At the Boltzmann equation in r2SCAN level, gallium tin oxide (Ga₄SnO₈) (C2/m, No. 12) shows a share of the lattice thermal conductivity that is tunnelling between modes at 300 K by the Boltzmann equation in r2SCAN of 2.47 %, a ratio of the best direction's lattice thermal conductivity to the worst's at 300 K by the Boltzmann equation in r2SCAN of 2.34, a lattice thermal conductivity in its worst direction at 300 K by the Boltzmann equation in r2SCAN of 8.68 W/(m K), a mean width of the phonons, as a share of their frequency, at 300 K by the Boltzmann equation in r2SCAN of 1.34 % and a mean lattice thermal conductivity in r2SCAN at 300 K of 13.8 W/(m K).
According to Boltzmann equation in r2SCAN+rVV10, niobium rhodium germanide (NbRhGe) (P6̄2m, No. 189) has a share of the lattice thermal conductivity that is tunnelling between modes at 300 K by the Boltzmann equation in r2SCAN of 5.88 % and a mean width of the phonons, as a share of their frequency, at 300 K by the Boltzmann equation in r2SCAN of 1.61 %.